DFT results

r2SCAN+rVV10 run on orthorhombic KTlHgSe2 (space group Pccm) finished: hull distance = 128 meV atom⁻¹, atomisation energy per atom = 2.45 eV atom⁻¹, density = 4.82 g/cm^3, SOC-corrected formation energy = -0.545 eV atom⁻¹